Computed values

With r2SCAN+rVV10, we obtain for the sodium lanthanum selenide NaLaSe2 in No. 166 a one-dimensional r.m.s. amplitude of vibration of sodium atoms at 0 K of 0.076 Å, a one-dimensional r.m.s. amplitude of vibration of lanthanum atoms at 0 K of 0.038 Å and a one-dimensional r.m.s. amplitude of vibration of selenium atoms at 0 K of 0.045 Å. Calculations on CrPSe4 in No. 12 with r2SCAN+rVV10 yield an average spin moment per Cr atom including induced moments of 3 μB. With r2SCAN+rVV10 with HSE06 band edges, we obtain for the 2D heterostructure PdS2/InSe (remark: this method failed a lab check: barrier for holes) a band offset VBM(InSe) − VBM(PdS2) of -0.267 eV. Calculations on interstitial H in Y3Au3Bi4 in I-43d (in the growth that favours it most) with r2SCAN+rVV10 with HSE06 band edges yield a defect formation energy at the valence band maximum (q = +1) of 1.13 eV, a defect formation energy at the valence band maximum (q = 0) of 1.78 eV and a defect formation energy at the valence band maximum (q = -1) of 2.44 eV. Calculations on the (100) surface of KVO2(SO4)·3H2O in P21 (ending in O over H, 2 O and S) with r2SCAN yield a surface energy of 0.34 J/m^2. With r2SCAN+rVV10, we obtain for the cesium cadmium chloride Cs2Cd3Cl8 in No. 12 a hole effective mass along [010] of 8.0 m_e and an effective mass of holes at 3° to the c-axis of 15 m_e. With r2SCAN+U, we obtain for NiAl2TeO6 in No. 15 a formation energy from the elements of -2.25 eV/atom. With r2SCAN, against HSE06's band edges, we obtain for interstitial Mg in coesite (SiO2) in C2/c a donor transition level below the conduction band minimum of 2.03 eV, an acceptor ionisation energy (EA − EV) of 6.21 eV and a min(ET − EV, EC − ET) for the deepest defect level of 2.03 eV.